First-principles data

According to r2SCAN, SrAu₂Ge₂ (space group I4/mmm) has a basal-plane resistivity due to electron-phonon scattering at 300 K of 19.22 μΩ-cm, a c-axis electron-phonon resistivity at 300 K of 46.12 μΩ-cm, an electron-phonon coupling constant λ of 0.840 and an average distance an electron travels between collisions at 300 K of 5.407 nm.
According to r2SCAN, YAu₂Al₂ (space group I4/mmm) has a basal-plane resistivity due to electron-phonon scattering at 300 K of 14.48 μΩ-cm, a c-axis electron-phonon resistivity at 300 K of 19.99 μΩ-cm, an electron-phonon coupling constant λ of 0.526 and an average distance an electron travels between collisions at 300 K of 7.389 nm.
According to r2SCAN, Co₂TiSi₂ (space group I4/mmm) has a basal-plane resistivity due to electron-phonon scattering at 300 K of 23.99 μΩ-cm, a c-axis electron-phonon resistivity at 300 K of 10.05 μΩ-cm, an electron-phonon coupling constant λ of 0.261 and an average distance an electron travels between collisions at 300 K of 7.335 nm.
According to PBEsol, ScAl₃ (space group R-3m) has a basal-plane resistivity due to electron-phonon scattering at 300 K of 14.60 μΩ-cm, a c-axis electron-phonon resistivity at 300 K of 18.64 μΩ-cm, an electron-phonon coupling constant λ of 0.232 and an average distance an electron travels between collisions at 300 K of 12.64 nm.
According to r2SCAN, Li₃O (space group P-31m) (remark: doubtful) has a basal-plane resistivity due to electron-phonon scattering at 300 K of 33.74 μΩ-cm, a c-axis electron-phonon resistivity at 300 K of 71.51 μΩ-cm, an electron-phonon coupling constant λ of 0.137 and an average distance an electron travels between collisions at 300 K of 17.94 nm.
According to r2SCAN, Hf₃NbAl₂C₂ (space group P3m1) has a basal-plane resistivity due to electron-phonon scattering at 300 K of 21.18 μΩ-cm, a c-axis electron-phonon resistivity at 300 K of 49.32 μΩ-cm, an electron-phonon coupling constant λ of 0.288 and an average distance an electron travels between collisions at 300 K of 8.876 nm.
According to r2SCAN, ordered LuW₀.₅Mo₀.₅ (space group P4mm) (constrained to the Sc₂WMo lattice) has a basal-plane resistivity due to electron-phonon scattering at 300 K of 19.24 μΩ-cm, a c-axis electron-phonon resistivity at 300 K of 31.80 μΩ-cm, an electron-phonon coupling constant λ of 0.364 and an average distance an electron travels between collisions at 300 K of 6.563 nm.
At the r2SCAN level, MgAg3 (space group P63/mmc) (on the lattice of PdAg3) shows a basal-plane resistivity due to electron-phonon scattering at 300 K of 3.280 μΩ-cm, a c-axis electron-phonon resistivity at 300 K of 2.484 μΩ-cm, an electron-phonon coupling constant λ of 0.169 and an average distance an electron travels between collisions at 300 K of 35.31 nm.
At the PBEsol level, Ta2CO (space group P3m1) (remark: doubtful) shows a basal-plane resistivity due to electron-phonon scattering at 300 K of 69.52 μΩ-cm, a c-axis electron-phonon resistivity at 300 K of 126.8 μΩ-cm, an electron-phonon coupling constant λ of 0.317 and an average distance an electron travels between collisions at 300 K of 7.074 nm.
According to PBEsol, MgPd₅Se (space group P4/mmm) (constrained to the MgPd₅Te lattice) has a basal-plane resistivity due to electron-phonon scattering at 300 K of 32.50 μΩ-cm, a c-axis electron-phonon resistivity at 300 K of 19.34 μΩ-cm, an electron-phonon coupling constant λ of 0.211 and an average distance an electron travels between collisions at 300 K of 11.07 nm.
According to PBEsol, NbNi₆Si (space group P-6m2) (constrained to the NbNi₆Ga lattice) has a basal-plane resistivity due to electron-phonon scattering at 300 K of 37.53 μΩ-cm, a c-axis electron-phonon resistivity at 300 K of 10.87 μΩ-cm, an electron-phonon coupling constant λ of 0.135 and an average distance an electron travels between collisions at 300 K of 10.11 nm.
According to r2SCAN, ordered Zr₁.₅Ti₀.₅InC (space group P3m1) has a basal-plane resistivity due to electron-phonon scattering at 300 K of 10.92 μΩ-cm, a c-axis electron-phonon resistivity at 300 K of 68.67 μΩ-cm and an average distance an electron travels between collisions at 300 K of 14.23 nm.